ordered In0.5GaAl0.5O3 [Pna2_1] by r2SCAN, harmonic -> ratio of the frequencies just above and just below the lowest phonon gap in r2SCAN (1 for a gapless spectrum) 1, zero-point energy (r2SCAN) 73.8 meV per atom, vibrational entropy S_vib at 298 K (r2SCAN) 86.0 J/(mol K)